First-principles data

r2SCAN meta-GGA gives a dilute Cu impurity in tetragonal CoMnN<sub>2</sub> [#122] an E<sub>sol</sub>(Cu) of 0.79 eV, an enthalpy of solution of Cu at saturation of 0.79 eV, a Cu solute misfit volume ΔV of 0.6 Å3 and a heat of solution at saturation minus that from the element of 0.00 eV.
r2SCAN meta-GGA gives the (10-11) facet of 2H-germanium a surface energy per unit area of 1.13 J m-2. In experiments on Ge (Fd-3m), the surface energy is 1.06 J/m² ({111} implied).
a dielectric-dependent hybrid with spin–orbit coupling predicts that β-Al0.25In0.5Ga1.25O3/β-Ga2O3 on β-In0.25Ga1.75O3(−201) has an E<sub>c</sub>(β-Ga<sub>2</sub>O<sub>3</sub>) - E<sub>c</sub>(β-Al<sub>0.25</sub>In<sub>0.5</sub>Ga<sub>1.25</sub>O<sub>3</sub>) of -0.084 eV, a computed band gap E<sub>g</sub> of β-Al<sub>0.25</sub>In<sub>0.5</sub>Ga<sub>1.25</sub>O<sub>3</sub> of 4.630 eV and a computed band gap E<sub>g</sub> of β-Ga<sub>2</sub>O<sub>3</sub> of 4.803 eV.
r2SCAN meta-GGA predicts that β-LiAsSe<sub>2</sub> (remark: signs depend on the cell's orientation) has a piezoelectric stress constant (e<sub>11</sub>) of -0.23 C m⁻², a piezoelectric stress constant (e<sub>12</sub>) of 0.00 C m⁻², a piezoelectric stress constant (e<sub>13</sub>) of 0.10 C m⁻², a piezoelectric stress constant (e<sub>15</sub>) of -0.02 C m⁻², a piezoelectric stress constant (e<sub>24</sub>) of -0.24 C m⁻² and a piezoelectric stress constant (e<sub>26</sub>) of -0.09 C m⁻².
PBEsol+D3(BJ) predicts that orthorhombic ordered Ga<sub>0.2</sub>Al<sub>0.8</sub>As<sub>0.2</sub>Sb<sub>0.8</sub> [#44] (remark: doubtful: it includes the strain energy of another functional's geometry) has a formation energy of -0.07 eV atom⁻¹.
r²SCAN+rVV10 with HSE06 band edges predicts that cubic PbTe(100) on a cubic SrO(100) substrate has an E<sub>v</sub>(PbTe) - E<sub>v</sub>(SrO) of 1.17 eV and an E<sub>c</sub>(PbTe) - E<sub>c</sub>(SrO) of -3.22 eV.
r²SCAN with HSE06 band edges gives an aluminum-on-titanium antisite defect in monoclinic Al<sub>4</sub>TiO<sub>8</sub> [#12] (optimal growth conditions for forming the defect) (remark: further charges may be stable) a defect formation energy ΔH<sub>D</sub>,q (q = +1, E<sub>F</sub> = E<sub>V</sub>) of 1.28 eV and a defect formation energy ΔH<sub>D</sub>,q (q = -1, E<sub>F</sub> = E<sub>V</sub>) of 2.67 eV.
r2SCAN meta-GGA gives hexagonal Ti<sub>4</sub>AuAlC<sub>2</sub> [#187] a nearest-neighbour Ti–C distance of 2.11 Å, a nearest-neighbour Ti–Au distance of 2.86 Å and a nearest-neighbour Ti–Al distance of 2.88 Å.